DFT results

Crystal & Space group & Method & Result \\
\hline
FeScF5 & C2/c & r2SCAN+U & volume of the conventional unit cell (28 atoms) 375.8 Å³; volume per atom 13.42 Å³ \\
Cd1 S1 Se1 Te1 Zn2 & Cm & HSE06 & volume of the conventional unit cell 617.7 Å³; number of formula units Z 4 \\